Simulation summary

compound	space group	system	functional	remark	result
NbW4Mo	C2/m	(100) surface, 7.8 Å film	PBEsol+DMFT	-	highest long-lived on-site d-electron moment in the paramagnetic (PM) phase 0.081 μ_B; largest instantaneous d-shell moment m_inst 1.736 μ_B; quasiparticle mass enhancement 1/Z 1.034
Ti2Fe2Ir2SnAl	P-4m2	-3% uniaxial strain along [110], other dimensions held	PBEsol+DMFT	-	highest long-lived on-site d-electron moment in the paramagnetic (PM) phase 0.655 μ_B; largest instantaneous d-shell moment m_inst 1.765 μ_B; quasiparticle mass enhancement 1/Z 1.988
A15 V3Si	Pm-3n	-1.5% uniaxial strain along [111]	PBEsol+DMFT	-	highest long-lived on-site d-electron moment in the paramagnetic (PM) phase 0.297 μ_B; largest instantaneous d-shell moment m_inst 1.870 μ_B; quasiparticle mass enhancement 1/Z 1.302
LiCaCoH6	F-43m, cubic	-	PBEsol+DMFT	-	highest long-lived on-site d-electron moment in the paramagnetic (PM) phase 0.000 μ_B; largest instantaneous d-shell moment m_inst 1.183 μ_B
TiF3	Pm-3m	-	PBEsol+DMFT	-	highest long-lived on-site d-electron moment in the paramagnetic (PM) phase 0.971 μ_B; largest instantaneous d-shell moment m_inst 1.210 μ_B
Rh3Co4Ni	Pmm2, orthorhombic	-	PBEsol+DMFT	-	highest long-lived on-site d-electron moment in the paramagnetic (PM) phase 1.034 μ_B; largest instantaneous d-shell moment m_inst 1.722 μ_B; quasiparticle mass enhancement 1/Z 2.243
fluorite-type cobalt disilicide	Fm-3m, cubic	+1% equibiaxial strain in (110)	PBEsol+DMFT	-	highest long-lived on-site d-electron moment in the paramagnetic (PM) phase 0.067 μ_B; largest instantaneous d-shell moment m_inst 1.278 μ_B; quasiparticle mass enhancement 1/Z 1.113
Ti2CrCN2	Immm, orthorhombic	neutral N_i center, simulation box of 30 atoms	PBEsol+DMFT	-	highest long-lived on-site d-electron moment in the paramagnetic (PM) phase 1.935 μ_B; largest instantaneous d-shell moment m_inst 2.502 μ_B
CaIrO3-type magnesium metasilicate	-	Pd_Mg center, 1 out of 12	PBEsol+DMFT	-	highest long-lived on-site d-electron moment in the paramagnetic (PM) phase 1.644 μ_B; largest instantaneous d-shell moment m_inst 1.730 μ_B
Ca5VO6	C2/m, monoclinic	under uniaxial strain of -1% in the [010] direction	PBEsol+DMFT	not the ground state	highest long-lived on-site d-electron moment in the paramagnetic (PM) phase 2.935 μ_B; largest instantaneous d-shell moment m_inst 3.004 μ_B
Ti5Se4	I4/m, tetragonal	Li_Ti center (12-fold site), 1 out of 15	PBEsol+DMFT	-	highest long-lived on-site d-electron moment in the paramagnetic (PM) phase 0.246 μ_B; largest instantaneous d-shell moment m_inst 1.658 μ_B
Mn3Ge	P63/mmc, hexagonal	-	PBEsol+DMFT	-	highest long-lived on-site d-electron moment in the paramagnetic (PM) phase 1.563 μ_B; largest instantaneous d-shell moment m_inst 2.434 μ_B; quasiparticle mass enhancement 1/Z 3.690
Ba3SrFe2O9	P-3m1	-	PBEsol+DMFT	not the ground state	highest long-lived on-site d-electron moment in the paramagnetic (PM) phase 2.909 μ_B; largest instantaneous d-shell moment m_inst 3.171 μ_B
CaMnO2	Pmmn, orthorhombic	under 2 GPa pressure	PBEsol+DMFT	-	highest long-lived on-site d-electron moment in the paramagnetic (PM) phase 4.854 μ_B; largest instantaneous d-shell moment m_inst 4.869 μ_B
HfMo2Si2C5	P3m1, trigonal	-	PBEsol+DMFT	-	highest long-lived on-site d-electron moment in the paramagnetic (PM) phase 0.062 μ_B; largest instantaneous d-shell moment m_inst 1.720 μ_B; quasiparticle mass enhancement 1/Z 1.058
RbKPdCl4	Pmmm	-	PBEsol+DMFT	-	highest long-lived on-site d-electron moment in the paramagnetic (PM) phase 0.000 μ_B; largest instantaneous d-shell moment m_inst 0.806 μ_B
MgCoPtIn	P4/mmm	-	PBEsol+DMFT	-	highest long-lived on-site d-electron moment in the paramagnetic (PM) phase 0.320 μ_B; largest instantaneous d-shell moment m_inst 1.374 μ_B; quasiparticle mass enhancement 1/Z 1.478
CuPtCo2O4	P2/m, monoclinic	-	PBEsol+DMFT	-	highest long-lived on-site d-electron moment in the paramagnetic (PM) phase 0.216 μ_B; largest instantaneous d-shell moment m_inst 1.108 μ_B; quasiparticle mass enhancement 1/Z 1.180
WCr4	I4/m, tetragonal	-	PBEsol+DMFT	-	highest long-lived on-site d-electron moment in the paramagnetic (PM) phase 0.117 μ_B; largest instantaneous d-shell moment m_inst 1.922 μ_B; quasiparticle mass enhancement 1/Z 1.222
SrCaPd2O6	Amm2, orthorhombic	under uniaxial strain of -0.8% in the [010] direction	PBEsol+DMFT	-	highest long-lived on-site d-electron moment in the paramagnetic (PM) phase 0.022 μ_B; largest instantaneous d-shell moment m_inst 1.115 μ_B
Ir2Ni3	I4/mmm, tetragonal	-	PBEsol+DMFT	-	highest long-lived on-site d-electron moment in the paramagnetic (PM) phase 0.171 μ_B; largest instantaneous d-shell moment m_inst 1.066 μ_B; quasiparticle mass enhancement 1/Z 1.390
MgV2O5	Cmcm	-	PBEsol+DMFT	-	highest long-lived on-site d-electron moment in the paramagnetic (PM) phase 1.018 μ_B; largest instantaneous d-shell moment m_inst 1.593 μ_B
IrNiO4	-	film, in (010) orientation,, approximately 12 Å in thickness, {110}-oriented in the parent tetragonal frame, nitrogen in place of the outermost oxygen	PBEsol+DMFT	-	highest long-lived on-site d-electron moment in the paramagnetic (PM) phase 1.357 μ_B; largest instantaneous d-shell moment m_inst 1.624 μ_B
CaV2O5	Pmmn, orthorhombic	-	PBEsol+DMFT	-	highest long-lived on-site d-electron moment in the paramagnetic (PM) phase 0.990 μ_B; largest instantaneous d-shell moment m_inst 1.576 μ_B
CoCd2	Fddd	-	PBEsol+DMFT	-	highest long-lived on-site d-electron moment in the paramagnetic (PM) phase 0.838 μ_B; largest instantaneous d-shell moment m_inst 1.511 μ_B; quasiparticle mass enhancement 1/Z 2.651
full-Heusler VFe2Ga	-	-	PBEsol+DMFT	-	highest long-lived on-site d-electron moment in the paramagnetic (PM) phase 0.081 μ_B; largest instantaneous d-shell moment m_inst 1.742 μ_B
ScNiNSe	P4/mmm, tetragonal	-	PBEsol+DMFT	-	highest long-lived on-site d-electron moment in the paramagnetic (PM) phase 0.160 μ_B; largest instantaneous d-shell moment m_inst 1.016 μ_B; quasiparticle mass enhancement 1/Z 1.424
Ca2Ni4AgSb3	P-4m2, tetragonal	-	PBEsol+DMFT	-	highest long-lived on-site d-electron moment in the paramagnetic (PM) phase 0.110 μ_B; largest instantaneous d-shell moment m_inst 0.957 μ_B; quasiparticle mass enhancement 1/Z 1.335
NiRhPdGa	F-43m, cubic	-	PBEsol+DMFT	-	highest long-lived on-site d-electron moment in the paramagnetic (PM) phase 0.713 μ_B; largest instantaneous d-shell moment m_inst 1.164 μ_B
Fe2CoSnN	P4/mmm, tetragonal	neutral v_Fe center, simulation box of 30 atoms	PBEsol+DMFT	-	highest long-lived on-site d-electron moment in the paramagnetic (PM) phase 1.211 μ_B; largest instantaneous d-shell moment m_inst 2.043 μ_B
MnPd3Zn4	P4/mmm, tetragonal	-	PBEsol+DMFT	-	highest long-lived on-site d-electron moment in the paramagnetic (PM) phase 3.248 μ_B; largest instantaneous d-shell moment m_inst 3.417 μ_B
Rh6CuNiAl4	I4/mmm	-	PBEsol+DMFT	-	highest long-lived on-site d-electron moment in the paramagnetic (PM) phase 0.785 μ_B; largest instantaneous d-shell moment m_inst 1.152 μ_B